crystal, symmetry, method, remark, mixing energy relative to Mg₂Zn₄Se₄STe and Cd₂Zn₄Se₄STe in the P1 structure [meV atom⁻¹]
triclinic Zn₄CdMgSe₄STe, P1, B1WC, doubtful: it includes the strain energy of another functional's geometry, 3.284